r2SCAN+U predicts that perovskite YTiO3 [Pnma] has a mean free path at which the normalized cumulative κ_ph reaches 0.5 at 300 K in r²SCAN+U BTE calculations of 30.4 nm and a r2SCAN+U BTE 4ph share of heat-carrying phonon scattering at T = 300 K of 5.7 %.
r2SCAN+U gives MgNiO2 (magnesium nickel oxide) [P4/mmm] a mean free path at which the normalized cumulative κ_ph reaches 0.5 at 300 K in r²SCAN+U BTE calculations of 193.4 nm and a r2SCAN+U BTE 4ph share of heat-carrying phonon scattering at T = 300 K of 7.1 %.